Simulation summary

With PBE+D3(BJ), we obtain for WMo2ReS8 (P-6m2, no. 187) a unit-cell volume (Z = 1) of 205.9 Å³.

With r²SCAN, we obtain for CaZn3Al2 (P6/mmm) a cell volume (6 atoms) of 106.9 Å³.